Simulation summary

When L21 Ru2VSi is calculated with HSE06 hybrid DFT, the conventional cell volume (Z = 4) is 203.8 Å³ and the volume per atom is 12.74 Å³.

We ran r2SCAN meta-GGA on tetragonal Sr3Ti2O7 [P4/mmm] and found that its volume of the unit cell (Z = 2) is 309.6 Å³.

When tetragonal lanthanum antimonide (LaSb) [P4/mmm] is calculated with r²SCAN+rVV10, the unit cell volume is 59.96 Å³, the number of atoms in the cell is 2 and the volume per atom is 29.98 Å³.

When cubic Li11MgSi4 [P-43m] is calculated with r2SCAN meta-GGA, the unit cell volume (16 atoms) is 240.0 Å³.